First-principles data

PdSi contact on SiGe(001) | r²SCAN with HSE06 band edges | φ$_{Bn}$: 0.778 eV | φ$_{Bp}$: 0.256 eV
CoSi$_2$ contact on GaN(000-1) | r²SCAN with HSE06 band edges (remark: this method failed its lab check) | φ$_{Bn}$: 0.30 eV | φ$_{Bp}$: 2.85 eV
Co$_2$Si contact on Si(111) | r²SCAN with HSE06 band edges | φ$_{Bn}$: 0.644 eV | φ$_{Bp}$: 0.475 eV
ErAs on ZnTe(001) | r²SCAN with HSE06 band edges (remark: this method failed a lab check: a barrier's change between two contacts on one III–V crystal; this method failed a lab check: a barrier's change between two nitrides or other such compounds on Si or Ge; 4f levels left out) | φ$_{Bn}$: 0.85 eV | φ$_{Bp}$: 1.11 eV
Ir(001) deposited on β-gallia-structured Al$_2$O$_3$(100) | r²SCAN+rVV10 with HSE06 band edges | φ$_{Bn}$: 3.24 eV
Pd(111) (Fm-3m)/SnO$_2$(110) (P4$_2$/mnm) interface, lattice match 3 | r²SCAN+rVV10 with HSE06 band edges (remark: this method failed a lab check: a barrier's change between two metals on one substrate) | φ$_{Bn}$: 0.213 eV | φ$_{Bp}$: 2.64 eV
SrSn$_2$As$_2$(0001) (R-3m)/AlSb(111)B (F-43m) interface | r²SCAN+rVV10 with HSE06 band edges (remark: this method failed a lab check: a barrier's change between two metals on one substrate) | φ$_{Bn}$: 0.93 eV | φ$_{Bp}$: 0.63 eV
RhIn contact on AlGaN$_2$(0001) | r²SCAN with HSE06 band edges (remark: this method failed its lab check) | φ$_{Bn}$: 1.51 eV | φ$_{Bp}$: 2.67 eV
monolayer SnSe$_2$/NiSi$_2$(111) | r²SCAN+rVV10 with HSE06 band edges (remark: this method failed a lab check: a barrier's change between two contacts, against spectra) | φ$_{Bn}$: -0.045 eV | φ$_{Bp}$: 1.48 eV
monolayer phosphorene/RuAl(110) | r²SCAN+rVV10 with HSE06 band edges (remark: the sheet didn't stay whole; this method failed a lab check: a barrier's change between two contacts, against spectra) | φ$_{Bn}$: 0.393 eV | φ$_{Bp}$: 1.124 eV
LaPd$_3$(110) (Pm-3m)/BAs(110) (F-43m) interface | r²SCAN+rVV10 with HSE06 band edges (remark: this method failed a lab check: a barrier's change between two metals on one substrate) | φ$_{Bn}$: 1.42 eV | φ$_{Bp}$: 0.339 eV
AuSn(10-11) (P6$_3$/mmc)/BeTe(110) (F-43m) interface | r²SCAN+rVV10 with HSE06 band edges (remark: this method failed a lab check: a barrier's change between two metals on one substrate) | φ$_{Bn}$: 1.65 eV | φ$_{Bp}$: 0.73 eV
TiN contact on InAlAs$_2$(001) | r²SCAN with HSE06 band edges (remark: this method failed a lab check: a barrier's change between two contacts on one III–V crystal; this method failed a lab check: a barrier's change between two nitrides or other such compounds on Si or Ge) | φ$_{Bn}$: 0.79 eV | φ$_{Bp}$: 0.58 eV
AuAl$_2$ contact on GaP(110) | r²SCAN with HSE06 band edges (remark: this method failed a lab check: a barrier's change between two contacts on one III–V crystal; this method failed a lab check: a barrier's change between two nitrides or other such compounds on Si or Ge) | φ$_{Bn}$: 1.40 eV | φ$_{Bp}$: 0.833 eV
Pm-3m ScPt3(100) on Fd-3m CoCr2O4(100) | r²SCAN+rVV10 with HSE06 band edges (remark: this method failed a lab check: a barrier's change between two metals on one substrate) | φ$_{Bn}$: 2.00 eV | φ$_{Bp}$: 1.85 eV
ZrPt$_3$ contact on AlAs(001) | r²SCAN with HSE06 band edges (remark: this method failed its lab check) | φ$_{Bn}$: 0.95 eV | φ$_{Bp}$: 1.04 eV